First-principles data

Sr2SbBr in I4_1/amd / DFT (r2SCAN) / unit cell volume (16 atoms): 585.7 Å³ / volume per atom: 36.61 Å³
NiZrO3 in R-3 / rigid-ion Morse (force field) / unit cell volume (hexagonal axes): 352.4 Å³ / number of atoms in the cell: 30
CsK2OCl in P4/mbm / MACE-MPA-0+D3(BJ) (machine-learned potential) / unit cell volume: 294.3 Å³ / number of formula units Z: 2
HfCu4Au in F-43m / OFR2 / unit cell volume (Z = 4): 321.7 Å³ / volume per atom: 13.41 Å³
K2AuBr5 in I4mm / hybrid DFT (HSE06) / unit cell volume: 553.4 Å³ / number of atoms in the cell: 16
WIr5Al4 in P4/mmm / DFT (r2SCAN) / unit cell volume: 136.7 Å³ / number of atoms in the cell: 10 / volume per atom: 13.67 Å³
Ca4CrTiV2O12 in P-1 / r2SCAN+U / unit cell volume: 216.4 Å³ / number of formula units Z: 1
Se (elemental selenium) in P3_121 / PBE+D3 / unit cell volume: 77.57 Å³ / number of atoms in the cell: 3 / volume per atom: 25.86 Å³
Ru7Rh2Ni in P3m1 / hybrid DFT (HSE06) / unit cell volume (10 atoms): 130.5 Å³ / volume per atom: 13.05 Å³
MnCoNi2 in Pmmm / CHGNet 0.3.0 (machine-learned potential) / unit cell volume (4 atoms): 44.27 Å³
HfZr3Pt4Pd8 in I4/mmm / DFT (PBEsol) / unit cell volume: 501.6 Å³ / number of atoms in the cell: 32
Cs3Re2SF10 in I4/mmm / DFT (r2SCAN) / unit cell volume: 689.6 Å³ / number of atoms in the cell: 32